First-principles data

Sr$_{6}$Ge$_{5}$N$_{2}$ (Pmmn, orthorhombic) by r2SCAN → pressure dependence ∂ν$_{i}$/∂P of the highest-frequency vibration 9.9 cm-1/GPa, mode Grüneisen parameter of the highest-frequency phonon 0.74, minimum mode Grüneisen parameter γ$_{min}$ (ω ≥ 50 cm-1) 0.5, bulk modulus 49 GPa
chalcopyrite InGaP2 (I-42d) by r2SCAN → pressure dependence ∂ν$_{i}$/∂P of the highest-frequency vibration 7.0 cm-1/GPa, mode Grüneisen parameter of the highest-frequency phonon 1.45, minimum mode Grüneisen parameter γ$_{min}$ (ω ≥ 50 cm-1) -0.9, bulk modulus 77 GPa
Nb5Ge3 (I4/mcm) by r2SCAN → pressure dependence ∂ν$_{i}$/∂P of the highest-frequency vibration 2.9 cm-1/GPa, mode Grüneisen parameter of the highest-frequency phonon 1.68, minimum mode Grüneisen parameter γ$_{min}$ (ω ≥ 50 cm-1) 1.2, bulk modulus 188 GPa
ZrPt (Cmcm) by r2SCAN → pressure dependence ∂ν$_{i}$/∂P of the highest-frequency vibration 2.3 cm-1/GPa, mode Grüneisen parameter of the highest-frequency phonon 2.12, minimum mode Grüneisen parameter γ$_{min}$ (ω ≥ 50 cm-1) 1.4, bulk modulus 175 GPa
Gd2ReO5 (P4/n) by r2SCAN → pressure dependence ∂ν$_{i}$/∂P of the highest-frequency vibration 2.8 cm-1/GPa, mode Grüneisen parameter of the highest-frequency phonon 0.51, minimum mode Grüneisen parameter γ$_{min}$ (ω ≥ 50 cm-1) 0.32, bulk modulus 142 GPa
NiVO$_{4}$ (C2/m, monoclinic) by r2SCAN+U → pressure dependence ∂ν$_{i}$/∂P of the highest-frequency vibration 0.6 cm-1/GPa, mode Grüneisen parameter of the highest-frequency phonon 0.08, bulk modulus 117 GPa
half-Heusler YPtSb by r2SCAN → pressure dependence ∂ν$_{i}$/∂P of the highest-frequency vibration 3.1 cm-1/GPa, mode Grüneisen parameter of the highest-frequency phonon 1.84, minimum mode Grüneisen parameter γ$_{min}$ (ω ≥ 50 cm-1) 1.84, bulk modulus 108 GPa
CuMg$_{3}$O$_{4}$ (Cmmm, orthorhombic) by r2SCAN → pressure dependence ∂ν$_{i}$/∂P of the highest-frequency vibration 3.5 cm-1/GPa, mode Grüneisen parameter of the highest-frequency phonon 1.00, minimum mode Grüneisen parameter γ$_{min}$ (ω ≥ 50 cm-1) 0.89, bulk modulus 166 GPa